Simulation summary

r2SCAN+U run on Ba2VO(PO4)2 (C2/c), at 300 K finished: phonon frequency at 50% of cumulative κ_lat (grain size 100 nm) = 59 cm-1, phonon frequency at 90% of cumulative κ_lat (grain size 100 nm) = 431 cm-1
r2SCAN run on BaP3 (C2/m, #12), at 300 kelvin finished: phonon frequency at 50% of cumulative κ_lat (grain size 100 nm) = 57 cm-1, phonon frequency at 90% of cumulative κ_lat (grain size 100 nm) = 107 cm-1
r2SCAN+rVV10 run on Rb3FeS3 (P2_1/c, #14), at 300 kelvin finished: phonon frequency at 50% of cumulative κ_lat (grain size 100 nm) = 29 cm-1, phonon frequency at 90% of cumulative κ_lat (grain size 100 nm) = 96 cm-1
r2SCAN run on Y2ZnTiO6 (R3), at 300 K finished: phonon frequency at 50% of cumulative κ_lat (grain size 100 nm) = 77 cm-1, phonon frequency at 90% of cumulative κ_lat (grain size 100 nm) = 181 cm-1
r2SCAN+U run on MnIn2TiO6 (R3, #146), at 600 kelvin finished: phonon frequency at 50% of cumulative κ_lat (grain size 100 nm) = 73 cm-1, phonon frequency at 90% of cumulative κ_lat (grain size 100 nm) = 173 cm-1
r2SCAN+rVV10 run on SrBi2Se4 (R-3m, #166), at 600 kelvin finished: phonon frequency at 50% of cumulative κ_lat (grain size 100 nm) = 39 cm-1, phonon frequency at 90% of cumulative κ_lat (grain size 100 nm) = 119 cm-1
r2SCAN run on Eu2BN2Br (R-3m), at 600 K finished: phonon frequency at 50% of cumulative κ_lat (grain size 100 nm) = 59 cm-1, phonon frequency at 90% of cumulative κ_lat (grain size 100 nm) = 94 cm-1
r2SCAN run on spinel ZnSc2Se4, at 300 kelvin finished: phonon frequency at 50% of cumulative κ_lat (grain size 100 nm) = 56 cm-1, phonon frequency at 90% of cumulative κ_lat (grain size 100 nm) = 151 cm-1
r2SCAN+rVV10 run on Ba2YAlS5 (Cmc21), at 600 K finished: phonon frequency at 50% of cumulative κ_lat (grain size 100 nm) = 55 cm-1, phonon frequency at 90% of cumulative κ_lat (grain size 100 nm) = 176 cm-1
r2SCAN+rVV10 run on CoCrSe2 (Pmm2, #25), at 300 kelvin finished: phonon frequency at 50% of cumulative κ_lat (grain size 100 nm) = 56 cm-1, phonon frequency at 90% of cumulative κ_lat (grain size 100 nm) = 125 cm-1
r2SCAN run on Sr6HoSc(BO3)6 (R-3, #148), at 600 kelvin finished: phonon frequency at 50% of cumulative κ_lat (grain size 100 nm) = 52 cm-1, phonon frequency at 90% of cumulative κ_lat (grain size 100 nm) = 256 cm-1
r2SCAN+rVV10 run on defect chalcopyrite cadmium gallium telluride (I-4, #82), at 300 kelvin finished: phonon frequency at 50% of cumulative κ_lat (grain size 100 nm) = 34 cm-1, phonon frequency at 90% of cumulative κ_lat (grain size 100 nm) = 69 cm-1
r2SCAN run on LaAgOSe (P4/nmm, #129), at 300 kelvin finished: phonon frequency at 50% of cumulative κ_lat (grain size 100 nm) = 132 cm-1, phonon frequency at 90% of cumulative κ_lat (grain size 100 nm) = 378 cm-1
r2SCAN run on SrAgScSe3 (P2_1/m, #11), at 300 kelvin finished: phonon frequency at 50% of cumulative κ_lat (grain size 100 nm) = 39 cm-1, phonon frequency at 90% of cumulative κ_lat (grain size 100 nm) = 180 cm-1
r2SCAN run on olivine-type magnesium thioaluminate, at 300 kelvin finished: phonon frequency at 50% of cumulative κ_lat (grain size 100 nm) = 88 cm-1, phonon frequency at 90% of cumulative κ_lat (grain size 100 nm) = 233 cm-1
r2SCAN run on tolovkite (IrSbS) (P2_13, #198), at 300 kelvin finished: phonon frequency at 50% of cumulative κ_lat (grain size 100 nm) = 81 cm-1, phonon frequency at 90% of cumulative κ_lat (grain size 100 nm) = 125 cm-1
r2SCAN run on ZnPdScO4 (C2/c), at 600 K finished: phonon frequency at 50% of cumulative κ_lat (grain size 100 nm) = 80 cm-1, phonon frequency at 90% of cumulative κ_lat (grain size 100 nm) = 214 cm-1
r2SCAN run on VCoSi (F-43m, #216), at 300 kelvin finished: phonon frequency at 50% of cumulative κ_lat (grain size 100 nm) = 189 cm-1, phonon frequency at 90% of cumulative κ_lat (grain size 100 nm) = 295 cm-1
r2SCAN run on BaLa2O4 (Cmcm, #63), at 300 kelvin finished: phonon frequency at 50% of cumulative κ_lat (grain size 100 nm) = 74 cm-1, phonon frequency at 90% of cumulative κ_lat (grain size 100 nm) = 172 cm-1
r2SCAN run on La2CuS4 (P2_1/c, #14), at 300 kelvin finished: phonon frequency at 50% of cumulative κ_lat (grain size 100 nm) = 39 cm-1, phonon frequency at 90% of cumulative κ_lat (grain size 100 nm) = 202 cm-1
r2SCAN+U run on Mg14CoMnO16 (P4/mmm), at 600 K finished: phonon frequency at 50% of cumulative κ_lat (grain size 100 nm) = 143 cm-1, phonon frequency at 90% of cumulative κ_lat (grain size 100 nm) = 375 cm-1
r2SCAN+rVV10 run on Ga4SnSb2Te (I-42m), at 600 K finished: phonon frequency at 50% of cumulative κ_lat (grain size 100 nm) = 54 cm-1, phonon frequency at 90% of cumulative κ_lat (grain size 100 nm) = 101 cm-1
r2SCAN+U run on ZnVSiO5 (P-1, #2), at 600 kelvin finished: phonon frequency at 50% of cumulative κ_lat (grain size 100 nm) = 113 cm-1, phonon frequency at 90% of cumulative κ_lat (grain size 100 nm) = 489 cm-1
r2SCAN run on Cu2(AsO4)Cl (P2_1/m, #11), at 300 kelvin finished: phonon frequency at 50% of cumulative κ_lat (grain size 100 nm) = 66 cm-1, phonon frequency at 90% of cumulative κ_lat (grain size 100 nm) = 202 cm-1
r2SCAN run on RuAsP (P2/m), at 600 K finished: phonon frequency at 50% of cumulative κ_lat (grain size 100 nm) = 134 cm-1, phonon frequency at 90% of cumulative κ_lat (grain size 100 nm) = 249 cm-1
r2SCAN run on SLAO (SrLaAlO4) (I4mm, #107), at 600 kelvin finished: phonon frequency at 50% of cumulative κ_lat (grain size 100 nm) = 105 cm-1, phonon frequency at 90% of cumulative κ_lat (grain size 100 nm) = 488 cm-1
r2SCAN run on LaAuO3 (P2_1/m, #11), at 600 kelvin finished: phonon frequency at 50% of cumulative κ_lat (grain size 100 nm) = 65 cm-1, phonon frequency at 90% of cumulative κ_lat (grain size 100 nm) = 251 cm-1
r2SCAN run on AcOBr (P4/nmm), at 300 K finished: phonon frequency at 50% of cumulative κ_lat (grain size 100 nm) = 69 cm-1, phonon frequency at 90% of cumulative κ_lat (grain size 100 nm) = 323 cm-1
r2SCAN run on Cr2HfS4 (C2/m, #12), at 600 kelvin finished: phonon frequency at 50% of cumulative κ_lat (grain size 100 nm) = 59 cm-1, phonon frequency at 90% of cumulative κ_lat (grain size 100 nm) = 148 cm-1
r2SCAN+rVV10 run on MnZrTe3 (P2_1/m, #11), at 600 kelvin finished: phonon frequency at 50% of cumulative κ_lat (grain size 100 nm) = 43 cm-1, phonon frequency at 90% of cumulative κ_lat (grain size 100 nm) = 114 cm-1
r2SCAN run on Eu2SiO3Cl2 (I4/m, #87), at 300 kelvin finished: phonon frequency at 50% of cumulative κ_lat (grain size 100 nm) = 34 cm-1, phonon frequency at 90% of cumulative κ_lat (grain size 100 nm) = 170 cm-1
r2SCAN run on scheelite calcium chromate, at 300 kelvin finished: phonon frequency at 50% of cumulative κ_lat (grain size 100 nm) = 100 cm-1, phonon frequency at 90% of cumulative κ_lat (grain size 100 nm) = 254 cm-1